Calculated properties

La2ScTiGe2 (space group Immm) / r²SCAN / largest site-resolved magnetic moment 1.17 μ_B / J<sub>s</sub> 0.25 T / unsigned degree of spin polarisation at E<sub>F</sub> 71 % / ferromagnetic stabilization energy relative to the lowest competing magnetic order 6 meV per magnetic atom
Y<sub>2</sub>Rh<sub>2</sub>Ag (space group P4/mbm) / r²SCAN / density of states at the Fermi level 0.52 per eV per atom
CoPt2Ni5 (space group I4/mmm), +1.5% uniaxial strain along [001] / PBEsol / average DOS within approximately ±0.2 eV of the Fermi level 1.389 states/eV per atom / electron spin polarization in an energy window around E<sub>F</sub> -68.40 % / largest local spin magnetic moment μ<sub>spin</sub> 1.856 μ_B / E<sub>strained</sub> − E<sub>unstrained</sub> 1.161 meV per atom / uniaxial stress (+ tensile, − compressive) 2.063 GPa
Nd<sub>2</sub>NiO<sub>4</sub> (space group Cmce) / r2SCAN+U / net moment of the non-4f electrons 0.00 μB per formula unit
Zr<sub>4</sub>AuSnC<sub>2</sub> (space group P-6m2), 119Sn Mössbauer effect / r²SCAN / isomer shift at Sn nuclei (CaSnO<sub>3</sub> or SnO<sub>2</sub> standard) 2.07 mm/s / quadrupole splitting ΔE<sub>Q</sub> of Sn 2.60 mm/s / electric field gradient V<sub>zz</sub> at Sn -31.3 ×10²¹ V/m² / EFG asymmetry parameter η at the Sn site 0.00
La<sub>2</sub>O<sub>2</sub>(SO<sub>4</sub>) (space group C2/c), N substitutional on O, site 8f at 0.09 0.37 0.79 / r2SCAN with HSE06 band edges / transition level ε(+2/+3) measured from the VBM 1.11 eV / transition level ε(+2/+3) measured down from the CBM 5.68 eV / acceptor ionization energy (-1/0) 1.88 eV / transition level ε(-1/0) measured down from the CBM 4.91 eV
GaF<sub>3</sub> (01-12) [R-3c] on a Bi<sub>2</sub>Se<sub>3</sub> (0001) [R-3m] substrate / r2SCAN+rVV10 with HSE06 band edges / valence band offset ΔE<sub>v</sub> (positive if lower in the substrate) -7.11 eV / conduction band offset ΔE<sub>c</sub> (positive if lower in the substrate) 0.435 eV
RbMnSb (space group P4/nmm) / r2SCAN+rVV10 and PBEsol+U / electronic dielectric constant 8.21 / ionic dielectric constant 2.79 / RI 2.87 / birefringence 0.545 / reflectivity below the band gap 0.233 / electronic polarizability 15.7 Å³ per formula unit
SrGa<sub>2</sub>B<sub>2</sub>O<sub>7</sub> (space group Cmcm) / r²SCAN / second-order elastic constant C<sub>11</sub> 182 GPa / second-order elastic constant C<sub>12</sub> 92.9 GPa / second-order elastic constant C<sub>13</sub> 37.6 GPa / second-order elastic constant C<sub>22</sub> 175 GPa / second-order elastic constant C<sub>23</sub> 50.5 GPa / second-order elastic constant C<sub>33</sub> 134 GPa
MgHgO<sub>2</sub> (space group R-3m), at 12 GPa / MACE-MPA-0 (machine-learned potential) / atomic volume 12 Å³/atom
Pb<sub>3</sub>SnS<sub>4</sub> (space group P4/mmm) / HISS / atomic volume 26 Å³/atom
Ni<sub>2</sub>Al<sub>3</sub> (space group P-3m1), on the lattice of Rh2Al3 / r²SCAN / mean distance to the closest neighbouring atom 2.509 angstrom / mean distance d<sub>avg</sub> of the 11 nearest atoms from the Ni site 2.629 angstrom
Co2Al2Si (space group P-3m1) / PBEsol (remark: without LO-TO splitting) / ω<sub>max</sub>(Γ) 394 1/cm
NaInP<sub>2</sub>O<sub>7</sub> (space group P2<sub>1</sub>/c) / r²SCAN / unsigned quadrupole coupling constant (QCC) of In 13.2 MHz / highest In NQR frequency 2.09 MHz
Rb3AuI4 (space group Cmmm) / r²SCAN / reciprocal of the direction-averaged inverse hole effective mass 1.319 m₀
Al<sub>2</sub>GeO<sub>4</sub>(OH)<sub>2</sub> (space group C2/c) / r²SCAN / maximum polar-mode LO frequency ω<sub>LO</sub> 3738 1/cm
amorphous As29In17Se54 / r2SCAN+rVV10 (remark: a learned potential made the glass) / average Born dynamical charge of arsenic 1.30 e / average Born dynamical charge of indium 3.20 e / average Born dynamical charge of selenium -1.68 e
tetragonal rutile SnO<sub>2</sub>, Ni substitutional on Sn / HSE06 / transition level ε(+1/+2) measured from the VBM 0.22 eV / transition level ε(+1/+2) measured down from the CBM 2.61 eV / transition level ε(0/+1) measured from the VBM 0.37 eV / donor ionization energy (0/+1) 2.47 eV / acceptor ionization energy (-1/0) 1.32 eV / transition level ε(-1/0) measured down from the CBM 1.52 eV
Ba<sub>2</sub>Cu(AsO<sub>4</sub>)<sub>2</sub> (space group P-1) / r²SCAN / shortest As–O distance 1.68 angstrom / shortest Cu–O distance 1.93 angstrom / shortest Ba–O distance 2.73 angstrom
CaCoSn<sub>2</sub> (space group Cmcm) / r²SCAN / compression modulus 59 GPa
Mg2MnAl3 (space group Ama2) / r²SCAN / atomic volume 17 Å³/atom
Cs<sub>2</sub>HgCd<sub>2</sub>Te<sub>3</sub>S (space group C2), no spin / r²SCAN / atomic volume 38 Å³/atom
SrRuSi<sub>3</sub> (space group I4mm) / r²SCAN / average partial charge on strontium by Bader partitioning 1.34 e / average partial charge on ruthenium by Bader partitioning -1.28 e / average partial charge on silicon by Bader partitioning -0.02 e
Mn<sub>2</sub>SnO<sub>4</sub> (space group Imma) / r2SCAN+U shifted to the HSE06 gap / real part of the refractive index for E ∥ a at 589 nm 1.99 / refractive index n along [010] at λ = 589 nm 2.03 / n (E ∥ c, λ = 589 nm) 2.02